DFT results

cubic C1 Ni2 V4 in Fd-3m; r2SCAN meta-GGA; E_above_hull 0.0 meV atom⁻¹; cohesive energy (E_coh) 5.46 eV per atom; N(E_F) 0.25 per eV per atom; unrenormalized Sommerfeld coefficient γ_0 4.06 mJ/(mol K²); crystal density 6.90 g/cc
orthorhombic ordered YAs0.2P0.8 in Immm; r2SCAN meta-GGA; E_above_hull 3 meV atom⁻¹; cohesive energy (E_coh) 5.56 eV per atom; N(E_F) 0.07 per eV per atom; unrenormalized Sommerfeld coefficient γ_0 0.36 mJ/(mol K²); crystal density 4.59 g/cc